Simulation summary

Within r2SCAN+U, K3MnAs2O8 (C2/m, no. 12) is found to have a heat of formation of -1.88 eV atom⁻¹.
Within DFT (r2SCAN), Ni2Si (Cmcm) is found to have a nickel 3d density of states at the Fermi energy per eV per nickel atom of 0.63 and a silicon 3p density of states at the Fermi energy per eV per silicon atom of 0.25.
Cu4TlSe3(100) (P4/mmm, no. 123) (top layer half a plane of Cu2Se2, then TlCu2Se) was studied in DFT (r2SCAN), where its work function Φ equals 5.23 eV.
Al2RhFe (P4/nmm, no. 129) was studied in r2SCAN+DMFT at 600 K with a fixed double counting, where its relative DMFT spectral weight of the magnetic ions at the poorer gap edge (taken as 0 for no gap or a gap set by a wide band) equals 0.00 %.
Sr4SbNTe (Cmcm, no. 63) was studied in r2SCAN + spin-orbit coupling (remark: The undoped crystal's own electrons and holes change the coefficient by 10 μV/K or more up to 10¹⁹ per cm³ at 900 K, and the second set's often at heavier doping and lower temperature too. Those values hang on the gap, and on giving electrons and holes the same relaxation time. r2SCAN usually makes a gap too narrow. HSE06 gives these bands a gap of 1.09 eV), where its undoped a-axis Seebeck coefficient at 600 K equals -170 μV K⁻¹, its undoped a-axis Seebeck coefficient at 900 K equals -117 μV K⁻¹, its thermoelectric power of the undoped crystal parallel to the b axis at 600 K equals -244 μV K⁻¹, its thermoelectric power of the undoped crystal parallel to the b axis at 900 K equals -245 μV K⁻¹, its Sc (undoped, 600 K) equals -166 μV K⁻¹ and its Sc (undoped, 900 K) equals -114 μV K⁻¹.
Within r2SCAN+U, YCrB2O6 (R-3, no. 148) (remark: the magnetic order is undecided) is found to have a highest magnetic moment on any atom of 2.48 Bohr magnetons, a net magnetization of 0.34 T and an energy gain of the FM state over the most stable alternative spin configuration of 0.0 meV per magnetic atom.
NiZnLa2Sb2 (P-6m2, no. 187) was studied in DFT (PBEsol), where its atomic volume equals 24.0 A^3/atom.
Within r2SCAN+U+rVV10 shifted to the HSE06 gap, FeCu2I4 (I-42m, no. 121) is found to have a calculated absorption threshold measured from the band-gap energy of 0.05 eV, a direct absorption onset at α = 10 μm⁻¹ of 2.86 eV, a coefficient of direct absorption for 589 nm light of 0.00 per μm and a photovoltaic efficiency limit of a 0.5 μm film from direct optical transitions of 11.4 %.
Within spin-polarised G₀W₀@r2SCAN (with PBEsol+U's spin-orbit coupling added), cubic cobaltous oxide (Fm-3m, no. 225) (start: r²SCAN) is found to have an Eg (r²SCAN+G₀W₀+SOC) of 2.16 eV, an exchange splitting of the conduction band edge from G0W0 on top of r2SCAN including spin-orbit coupling of 0.00 eV and a spin-orbit-corrected offset of the lowest empty d level above EC in single-shot GW starting from r2SCAN of 0.00 eV.
Ba4GeP4 (P-43n, no. 218) was studied in r2SCAN+rVV10, where its atomic volume equals 31.2 A^3/atom.
NaBa3Ir2O9 (P63/mmc) was studied in DFT (r2SCAN), where its valence-band separation Ev1 − Ev2 within the VBM spin channel equals 0.16 eV.
Within DFT (LDA), Pb2SnSSe2 (P-3m1) is found to have a calculated band gap of 0.00 eV.